DFT results

| Compound | Space group | Case | Method | Remark | Calculated electronic band gap [eV] | observed |
|---|---|---|---|---|---|---|
| monoclinic AlZnAu₂ | Cm | - | r²SCAN | - | 0.00 | - |
| monoclinic CdPt₂Ir₂Th₅ | P2/m | - | r²SCAN | - | 0.00 | - |
| tetragonal TeClF₃ | P4₁ | - | r2SCAN+rVV10 | - | 4.09 | - |
| rhombohedral Ta₂WV₂ | R3̄m | cell parameters taken from V₂WMo₂ | HSE | - | 0.00 | - |
| SrAlGa4 | P6/mmm | on the lattice of SrMgGa4 | HSE | - | 0.00 | - |
| K2MoO2S2 | C2/c | - | r²SCAN | - | 2.31 | - |
| Ca3Be2(HPO4)2(PO4)2·4H2O | P-1 | - | HSE | - | 7.31 | - |
| orthorhombic Ir₂RhMg | Imma | - | r²SCAN | - | 0.00 | - |
| rhombohedral SmNd₄Ce₃N₈ | R3̄m | - | HSE | 4f levels left out | 0.00 | - |
| trigonal CrNaRbO₄ | P31c | - | HSE | - | 4.62 | - |
| TiCrNiAl | F-43m | - | HSE | - | 0.21 | - |
| tetragonal Al₃Ru | P4₂/mnm | - | r²SCAN | - | 0.26 | - |
| α-PbO | P4/nmm | +1.6% uniaxial strain along [100] | HSE | - | 1.91 | unstrained PbO (litharge (α, tetragonal), P4/nmm): band gap = 1.9 eV |
| tetragonal Ga₂PdRh₄Fe | P4/mmm | - | HSE | - | 0.00 | - |
| monoclinic Zn₂MnP₂O₈ | P2₁/c | - | HSE | - | 4.43 | - |
| tetragonal Al₄GaN₂P₃ | I4̄m2 | - | TM | - | 0.00 | - |
| tetragonal SnVNbTi | P4/nmm | - | r²SCAN | - | 0.00 | - |
| Ta2Re2STe7 | P3m1 | - | HSE | - | 0.00 | - |
| Ba6Ni7F26 | Immm | - | HSE | - | 5.91 | - |
| tetragonal SnGa₂Te | I4̄2d | - | GW (G₀W₀@r2SCAN) | - | 0.65 | - |
| hexagonal W₂N | P6₃/mmc | +4.5% (101̄0) biaxial strain | r2SCAN+SOC | - | 0.00 | - |
| monoclinic CsN₂H₆Cl | C2/c | - | HSE | - | 5.91 | - |
| triclinic TaTi₆Gd₉O₂₈ | P1 | - | HSE | - | 4.55 | - |
| tetragonal Ra₃SiO₅ | I4/mcm | - | HSE | - | 4.59 | - |